Simulation summary

Compound	Symmetry	Functional	Remark	Result
Sn5Zn	Cmmm	LDA	doubtful: it relaxed to a cell whose proportions differ from the given one's by over 8%	unit cell volume (Z = 2) 291.4 Å³
AlCoCaO4	P2_1/m	r2SCAN	-	cell volume V (Z = 2) 150.1 Å³